LaMo2Ge2C (P4/mmm, No. 123) by r²SCAN → 5d-projected local density of states at the Fermi level per eV per lanthanum atom 0.32, 4f-projected local density of states at the Fermi level per eV per lanthanum atom 0.12, 4d-projected local density of states at the Fermi level per eV per molybdenum atom 0.86, 4s-projected local density of states at the Fermi level per eV per germanium atom 0.015, 4p-projected local density of states at the Fermi level per eV per germanium atom 0.20, 2p-projected local density of states at the Fermi level per eV per carbon atom 0.19
intermetallic MgGaSn (I4mm, No. 107) by r²SCAN → 4s-projected local density of states at the Fermi level per eV per gallium atom 0.10, 4p-projected local density of states at the Fermi level per eV per gallium atom 0.41, 5s-projected local density of states at the Fermi level per eV per tin atom 0.088, 5p-projected local density of states at the Fermi level per eV per tin atom 0.42
intermetallic Hf2ZrAg (P4/mmm, No. 123) by r²SCAN → 5d-projected local density of states at the Fermi level per eV per hafnium atom 0.92, 4d-projected local density of states at the Fermi level per eV per zirconium atom 0.44, 4d-projected local density of states at the Fermi level per eV per silver atom 0.042
orthorhombic TiNiSi by r²SCAN → 3d-projected local density of states at the Fermi level per eV per titanium atom 0.22, 3d-projected local density of states at the Fermi level per eV per nickel atom 0.089, 3p-projected local density of states at the Fermi level per eV per silicon atom 0.029
LaRh2Al9 (I41/amd) by r²SCAN → 5d-projected local density of states at the Fermi level per eV per lanthanum atom 0.61, 4f-projected local density of states at the Fermi level per eV per lanthanum atom 0.18, 4d-projected local density of states at the Fermi level per eV per rhodium atom 0.28, 3p-projected local density of states at the Fermi level per eV per aluminum atom 0.23
intermetallic SrNiGa (C2/m, No. 12) by r²SCAN → 4d-projected local density of states at the Fermi level per eV per strontium atom 0.42, 3d-projected local density of states at the Fermi level per eV per nickel atom 0.59, 4s-projected local density of states at the Fermi level per eV per gallium atom 0.049, 4p-projected local density of states at the Fermi level per eV per gallium atom 0.58
vanadium hydride V2H (C2/m, No. 12) by r²SCAN → 3d-projected local density of states at the Fermi level per eV per vanadium atom 0.98, 1s-projected local density of states at the Fermi level per eV per hydrogen atom 0.008
B11 TiAu by r²SCAN → 3d-projected local density of states at the Fermi level per eV per titanium atom 0.66, 5d-projected local density of states at the Fermi level per eV per gold atom 0.050
intermetallic Sc3Rh3Ga8 (Immm, No. 71) by r²SCAN → 3d-projected local density of states at the Fermi level per eV per scandium atom 0.72, 4d-projected local density of states at the Fermi level per eV per rhodium atom 0.54, 4s-projected local density of states at the Fermi level per eV per gallium atom 0.029, 4p-projected local density of states at the Fermi level per eV per gallium atom 0.31
yttrium scandium manganese silicide YScMn2Si2 (P4mm, No. 99) by r²SCAN → 4d-projected local density of states at the Fermi level per eV per yttrium atom 0.57, 3d-projected local density of states at the Fermi level per eV per scandium atom 0.67, 3d-projected local density of states at the Fermi level per eV per manganese atom 0.69, 3p-projected local density of states at the Fermi level per eV per silicon atom 0.13
intermetallic Ni9AlSn2 (P4/mmm, No. 123) by r²SCAN → 3d-projected local density of states at the Fermi level per eV per nickel atom 0.56, 3p-projected local density of states at the Fermi level per eV per aluminum atom 0.13, 5s-projected local density of states at the Fermi level per eV per tin atom 0.066, 5p-projected local density of states at the Fermi level per eV per tin atom 0.13
strontium platinum gallium germanide Sr2Pt3GaGe4 (P-4m2, No. 115) by r²SCAN → 4d-projected local density of states at the Fermi level per eV per strontium atom 0.33, 5d-projected local density of states at the Fermi level per eV per platinum atom 0.26, 4s-projected local density of states at the Fermi level per eV per gallium atom 0.087, 4p-projected local density of states at the Fermi level per eV per gallium atom 0.19, 4s-projected local density of states at the Fermi level per eV per germanium atom 0.055, 4p-projected local density of states at the Fermi level per eV per germanium atom 0.37
strontium manganese iron arsenide SrMnFeAs2 (I-4m2, No. 119) by r²SCAN → 4d-projected local density of states at the Fermi level per eV per strontium atom 0.026, 3d-projected local density of states at the Fermi level per eV per manganese atom 0.092, 3d-projected local density of states at the Fermi level per eV per iron atom 0.17, 4s-projected local density of states at the Fermi level per eV per arsenic atom 0.002, 4p-projected local density of states at the Fermi level per eV per arsenic atom 0.040
potassium cobalt bromide K6Co3Br14 (P3, No. 143) by r2SCAN+U+rVV10 → 3d-projected local density of states at the Fermi level per eV per cobalt atom 0.73, 4p-projected local density of states at the Fermi level per eV per bromine atom 0.67
intermetallic V12Pt3Al (Pmmm, No. 47) by r²SCAN → 3d-projected local density of states at the Fermi level per eV per vanadium atom 1.08, 5d-projected local density of states at the Fermi level per eV per platinum atom 0.30, 3p-projected local density of states at the Fermi level per eV per aluminum atom 0.14
Ta5AuS (F-43m) by r²SCAN → 5d-projected local density of states at the Fermi level per eV per tantalum atom 0.60, 5d-projected local density of states at the Fermi level per eV per gold atom 0.081, 3p-projected local density of states at the Fermi level per eV per sulfur atom 0.064
intermetallic Sc4FeCu (P4/mmm, No. 123) by r²SCAN → 3d-projected local density of states at the Fermi level per eV per scandium atom 0.75, 3d-projected local density of states at the Fermi level per eV per iron atom 1.36, 3d-projected local density of states at the Fermi level per eV per copper atom 0.14
intermetallic ScCuBi2 (P4/nmm, No. 129) by r²SCAN → 3d-projected local density of states at the Fermi level per eV per scandium atom 0.47, 3d-projected local density of states at the Fermi level per eV per copper atom 0.058, 6s-projected local density of states at the Fermi level per eV per bismuth atom 0.025, 6p-projected local density of states at the Fermi level per eV per bismuth atom 0.30
Mg6InGa (P4/mmm) by r²SCAN → 5s-projected local density of states at the Fermi level per eV per indium atom 0.061, 5p-projected local density of states at the Fermi level per eV per indium atom 0.65, 4s-projected local density of states at the Fermi level per eV per gallium atom 0.053, 4p-projected local density of states at the Fermi level per eV per gallium atom 0.66
intermetallic SrNi3In2 (P6/mmm, No. 191) by r²SCAN → 4d-projected local density of states at the Fermi level per eV per strontium atom 0.15, 3d-projected local density of states at the Fermi level per eV per nickel atom 0.35, 5s-projected local density of states at the Fermi level per eV per indium atom 0.039, 5p-projected local density of states at the Fermi level per eV per indium atom 0.28
intermetallic SrAuIn6 (P4/mmm, No. 123) by r²SCAN → 4d-projected local density of states at the Fermi level per eV per strontium atom 0.26, 5d-projected local density of states at the Fermi level per eV per gold atom 0.062, 5s-projected local density of states at the Fermi level per eV per indium atom 0.083, 5p-projected local density of states at the Fermi level per eV per indium atom 0.26
intermetallic Ca3Pd2Ga2 (Pbcm, No. 57) by r²SCAN → 3d-projected local density of states at the Fermi level per eV per calcium atom 0.25, 4d-projected local density of states at the Fermi level per eV per palladium atom 0.13, 4s-projected local density of states at the Fermi level per eV per gallium atom 0.019, 4p-projected local density of states at the Fermi level per eV per gallium atom 0.78
intermetallic BaRhAl6 (P4/mmm, No. 123) by r²SCAN → 5d-projected local density of states at the Fermi level per eV per barium atom 0.45, 4d-projected local density of states at the Fermi level per eV per rhodium atom 0.30, 3p-projected local density of states at the Fermi level per eV per aluminum atom 0.31
barium strontium gallium germanide BaSrGa2Ge2 (P63/mmc, No. 194) by r²SCAN → 5d-projected local density of states at the Fermi level per eV per barium atom 0.65, 4d-projected local density of states at the Fermi level per eV per strontium atom 0.45, 4s-projected local density of states at the Fermi level per eV per gallium atom 0.027, 4p-projected local density of states at the Fermi level per eV per gallium atom 0.26, 4s-projected local density of states at the Fermi level per eV per germanium atom 0.011, 4p-projected local density of states at the Fermi level per eV per germanium atom 0.24
Nb12InSb3 (Pmmm) by r²SCAN → 4d-projected local density of states at the Fermi level per eV per niobium atom 1.21, 5s-projected local density of states at the Fermi level per eV per indium atom 0.032, 5p-projected local density of states at the Fermi level per eV per indium atom 0.44, 5s-projected local density of states at the Fermi level per eV per antimony atom 0.022, 5p-projected local density of states at the Fermi level per eV per antimony atom 0.14
Ti2Ni5Pt (Pbam) by r²SCAN → 3d-projected local density of states at the Fermi level per eV per titanium atom 0.31, 3d-projected local density of states at the Fermi level per eV per nickel atom 0.086, 5d-projected local density of states at the Fermi level per eV per platinum atom 0.028
intermetallic HfNiCuIn (F-43m, No. 216) by r²SCAN → 5d-projected local density of states at the Fermi level per eV per hafnium atom 0.66, 3d-projected local density of states at the Fermi level per eV per nickel atom 0.39, 3d-projected local density of states at the Fermi level per eV per copper atom 0.12, 5s-projected local density of states at the Fermi level per eV per indium atom 0.011, 5p-projected local density of states at the Fermi level per eV per indium atom 0.21
Y2AgSe (R-3m) by r2SCAN+rVV10 → 4d-projected local density of states at the Fermi level per eV per yttrium atom 0.97, 4d-projected local density of states at the Fermi level per eV per silver atom 0.072, 4p-projected local density of states at the Fermi level per eV per selenium atom 0.050
Ni4Rh (I4/m) by r²SCAN → 3d-projected local density of states at the Fermi level per eV per nickel atom 1.15, 4d-projected local density of states at the Fermi level per eV per rhodium atom 0.65
intermetallic FeRh3 (P63/mmc, No. 194) by r²SCAN → 3d-projected local density of states at the Fermi level per eV per iron atom 0.40, 4d-projected local density of states at the Fermi level per eV per rhodium atom 0.69
ordered Mg0.8Zn0.2Pt (P4/mmm, No. 123) by r²SCAN → 5d-projected local density of states at the Fermi level per eV per platinum atom 0.11, 3d-projected local density of states at the Fermi level per eV per zinc atom 0.007
La6As2TeS3 (C2/m) by r2SCAN+rVV10 → 5d-projected local density of states at the Fermi level per eV per lanthanum atom 0.59, 4f-projected local density of states at the Fermi level per eV per lanthanum atom 0.13, 4s-projected local density of states at the Fermi level per eV per arsenic atom 0.001, 4p-projected local density of states at the Fermi level per eV per arsenic atom 0.090, 5s-projected local density of states at the Fermi level per eV per tellurium atom 0.002, 5p-projected local density of states at the Fermi level per eV per tellurium atom 0.063